With GGA-PBEsol, we obtain for orthorhombic Ag6Ca3SiSn5 [Fmm2, orthorhombic] a cell volume V (60 atoms) of 1380 Å³ and a volume per atom of 22.99 Å³.

Calculations on D03 Fe3Ga [Fm-3m] with r2SCAN+D3 yield a unit cell volume (16 atoms) of 191.7 Å³ and a volume per atom of 11.98 Å³.

With DFT-LDA, we obtain for trigonal CHfNW [P3m1, trigonal] a volume of the unit cell of 43.27 Å³, a number of formula units Z of 1 and a volume per atom of 10.82 Å³.

Calculations on monoclinic MgSrTe4 [P21/c, monoclinic] with PET-OMAD-S (machine-learned potential) yield a conventional cell volume (12 atoms) of 396.7 Å³.

With r²SCAN, we obtain for A15 Cr3Os a cell volume of 97.52 Å³ and a number of formula units Z of 2.

With r²SCAN, we obtain for trigonal Bi2O6Sr [P-31m, trigonal] a unit cell volume of 145.0 Å³ and a number of atoms in the cell of 9.

Calculations on Rb6PdSn2 [R-3m] with r²SCAN yield a volume of the unit cell (hexagonal axes, Z = 3) of 1203 Å³.

Calculations on La5RuSn2 [Pbam] with r2SCAN+rVV10 yield a cell volume V of 501.4 Å³ and a number of atoms in the cell of 16.

Calculations on monoclinic ordered In0.5GaAl0.5O3 [Cm, monoclinic] with GGA-PBE yield a cell volume (20 atoms) of 229.6 Å³.

Calculations on C15 Ir2Lu with vdW-DF2 yield a cell volume V of 457.4 Å³ and a number of formula units Z of 8.

Calculations on auricupride (AuCu3) with GGA-PBEsol yield a unit-cell volume of 51.24 Å³, a number of atoms in the cell of 4 and a volume per atom of 12.81 Å³.

Calculations on hexagonal BeHfSi [P63/mmc, hexagonal] with r2SCAN+rVV10 yield a unit cell volume of 83.52 Å³ and a number of atoms in the cell of 6.

Calculations on monoclinic AlGa2O6Y [Cm, monoclinic] with GGA-PBEsol yield a unit cell volume (20 atoms) of 230.5 Å³.

Calculations on rhombohedral CdNa2O6Se2 [R-3m, rhombohedral] with DFT-LDA yield a unit cell volume (hexagonal axes, 33 atoms) of 462.0 Å³.

With r²SCAN, we obtain for BaCaFe2N2 [P-4m2] a cell volume V (6 atoms) of 106.9 Å³ and a volume per atom of 17.81 Å³.

Calculations on CuZrGe [I4/mmm] with GGA-PBEsol yield a cell volume V (12 atoms) of 191.4 Å³ and a volume per atom of 15.95 Å³.

Calculations on ZrPd6In [P4/mmm] with r²SCAN yield a conventional cell volume of 128.0 Å³ and a number of formula units Z of 1.

With PET-MAD-S 1.6 (machine-learned potential), we obtain for tetragonal HfInSc [P4/nmm, tetragonal] a cell volume (Z = 2) of 141.6 Å³.

Calculations on orthorhombic AgF [Pmmn, orthorhombic] with r²SCAN yield a conventional cell volume (Z = 6) of 171.6 Å³.

Calculations on hexagonal Mg3N4Sc2 [P63/mmc, hexagonal] with r²SCAN yield a volume of the unit cell of 214.2 Å³ and a number of formula units Z of 2.

With r²SCAN, we obtain for Ca9Mn2N8 [Cm] a volume of the conventional unit cell of 643.0 Å³ and a number of atoms in the cell of 38.

Calculations on trigonal Al4Ga2P3Sb3 [P3m1, trigonal] with r²SCAN yield a cell volume (Z = 1) of 296.7 Å³ and a volume per atom of 24.73 Å³.

Calculations on NiCo2In3 [P4/mmm] with HSE12s (remark: doubtful) yield a unit cell volume (6 atoms) of 100.3 Å³ and a volume per atom of 16.72 Å³.

Calculations on Rb4KH5 [R-3m] with PET-OMat-S (machine-learned potential) yield a cell volume (hexagonal axes, 30 atoms) of 802.3 Å³ and a volume per atom of 26.74 Å³.